With r2SCAN, we obtain for La2Rh7 (space group R-3m, no. 166) an E above hull of 10 meV per atom, an E_coh per atom of 5.59 eV/atom, a D(EF) of 0.92 per eV per atom, a γ_band of 19.44 mJ/(mol K²) and a density ρ of 10.34 g/cm3.